compound; space group; system; theory; result
ThHf3Zr4TeS23; Pm; carriers: holes; HSE06 with spin-orbit coupling where it matters, averaged at 300 K, over all directions; mean hole mass in HSE06 0.54 mₑ
B2 Ca1 O6 Pd1; #148; holes; r²SCAN + SOC; "Seebeck coefficient at 900 K (doping 1e+18 per cm³) 857 μV/K; Seebeck coefficient at 900 K (doping 1e+19 per cm³) 659 μV/K; Seebeck coefficient at 900 K (doping 1e+20 per cm³) 460 μV/K; Seebeck coefficient at 900 K (doping 1e+21 per cm³) 263 μV/K"